DFT results

Within r²SCAN, tetragonal Sc$_{3}$Ge$_{2}$ in No. 127 is found to have a shear modulus of 57.5 GPa, a tensile modulus of 143 GPa, a negative ratio of transverse to axial strain of 0.24, a D$_{calc}$ of 4.65 g/cm3, a B of 91.4 GPa and a Ranganathan–Ostoja-Starzewski anisotropy index of 0.67.
Within r²SCAN, triclinic Ba$_{4}$(HF$_{2}$)(PF$_{6}$)$_{3}$F$_{4}$ in No. 2 is found to have a shear modulus of 14.6 GPa, a tensile modulus of 37.8 GPa, a negative ratio of transverse to axial strain of 0.30, a D$_{calc}$ of 4.09 g/cm3, a B of 30.3 GPa and a Ranganathan–Ostoja-Starzewski anisotropy index of 1.0.
orthorhombic V$_{4}$WRh$_{5}$ in No. 47 was studied in r²SCAN, where its shear modulus equals 105 GPa, its tensile modulus equals 275 GPa, its negative ratio of transverse to axial strain equals 0.31, its D$_{calc}$ equals 10.9 g/cm3, its B equals 242 GPa and its Ranganathan–Ostoja-Starzewski anisotropy index equals 1.5.
TaMoO4 in I41md was studied in r²SCAN+U, where its shear modulus equals 93.5 GPa, its tensile modulus equals 248 GPa, its negative ratio of transverse to axial strain equals 0.33, its D$_{calc}$ equals 8.09 g/cm3, its B equals 233 GPa and its Ranganathan–Ostoja-Starzewski anisotropy index equals 2.5.
Within r²SCAN, monoclinic Ca$_{2}$RhVO$_{6}$ in No. 14 is found to have a shear modulus of 89.1 GPa, a tensile modulus of 232 GPa, a negative ratio of transverse to axial strain of 0.30, a D$_{calc}$ of 5.03 g/cm3, a B of 196 GPa and a Ranganathan–Ostoja-Starzewski anisotropy index of 0.35.
Within r²SCAN+rVV10, Tl6SI4 in P4/mnc is found to have a shear modulus of 10.6 GPa, a tensile modulus of 26.0 GPa, a negative ratio of transverse to axial strain of 0.22, a D$_{calc}$ of 7.31 g/cm3, a B of 15.7 GPa and a Ranganathan–Ostoja-Starzewski anisotropy index of 0.08.
Within r²SCAN, tetragonal V$_{5}$Ge$_{2}$Si in No. 140 is found to have a shear modulus of 120 GPa, a tensile modulus of 284 GPa, a negative ratio of transverse to axial strain of 0.19, a D$_{calc}$ of 6.62 g/cm3, a B of 153 GPa and a Ranganathan–Ostoja-Starzewski anisotropy index of 0.11.
Within r²SCAN, orthorhombic Zr$_{3}$PdPt$_{2}$Zn$_{2}$In in No. 38 is found to have a shear modulus of 53.2 GPa, a tensile modulus of 143 GPa, a negative ratio of transverse to axial strain of 0.34, a D$_{calc}$ of 10.4 g/cm3, a B of 148 GPa and a Ranganathan–Ostoja-Starzewski anisotropy index of 0.73.
tetragonal W$_{3}$GeSi$_{5}$ in No. 115 was studied in r²SCAN, where its shear modulus equals 199.1 GPa and its tensile modulus equals 462 GPa.
tetragonal Tm$_{2}$CoIn$_{8}$ in No. 123 was studied in r²SCAN, where its shear modulus equals 34.9 GPa, its tensile modulus equals 89.4 GPa, its negative ratio of transverse to axial strain equals 0.28, its D$_{calc}$ equals 8.84 g/cm3, its B equals 67.6 GPa and its Ranganathan–Ostoja-Starzewski anisotropy index equals 0.10.
orthorhombic Ni$_{2}$Ge$_{3}$ in No. 62 was studied in r²SCAN, where its shear modulus equals 64.8 GPa, its tensile modulus equals 165 GPa, its negative ratio of transverse to axial strain equals 0.28, its D$_{calc}$ equals 7.61 g/cm3, its B equals 118 GPa and its Ranganathan–Ostoja-Starzewski anisotropy index equals 1.2.
TiNbMoRh in P4mm was studied in r²SCAN, where its shear modulus equals 65.1 GPa, its tensile modulus equals 177 GPa, its negative ratio of transverse to axial strain equals 0.36, its D$_{calc}$ equals 8.94 g/cm3, its B equals 210 GPa and its Ranganathan–Ostoja-Starzewski anisotropy index equals 0.81.
hexagonal SrGaAl in No. 187 was studied in r²SCAN, where its shear modulus equals 33.8 GPa, its tensile modulus equals 81.4 GPa, its negative ratio of transverse to axial strain equals 0.20, its D$_{calc}$ equals 3.81 g/cm3, its B equals 44.3 GPa and its Ranganathan–Ostoja-Starzewski anisotropy index equals 0.25.
Ag2CdGeTeSe3 in Cm was studied in r²SCAN+rVV10, where its shear modulus equals 13.0 GPa, its tensile modulus equals 35.8 GPa, its negative ratio of transverse to axial strain equals 0.37, its D$_{calc}$ equals 5.84 g/cm3, its B equals 46.3 GPa and its Ranganathan–Ostoja-Starzewski anisotropy index equals 0.96.
monoclinic Y$_{4}$GaPSe$_{2}$ in No. 10 was studied in r²SCAN, where its shear modulus equals 47.7 GPa, its tensile modulus equals 118 GPa, its negative ratio of transverse to axial strain equals 0.24, its D$_{calc}$ equals 5.24 g/cm3, its B equals 74.1 GPa and its Ranganathan–Ostoja-Starzewski anisotropy index equals 0.72.
monoclinic Ba$_{3}$Zn$_{8}$Ga$_{3}$ in No. 12 was studied in r²SCAN, where its shear modulus equals 26.9 GPa, its tensile modulus equals 67.5 GPa, its negative ratio of transverse to axial strain equals 0.26, its D$_{calc}$ equals 6.02 g/cm3, its B equals 44.7 GPa and its Ranganathan–Ostoja-Starzewski anisotropy index equals 0.75.